Computed values

Y₂Pt₂Sn (Cmmm, no. 65) was studied in DFT (r2SCAN), where its wavelength (dip in reflectance) equals 660 nm and its reflectance (dip in reflectance) equals 45 %.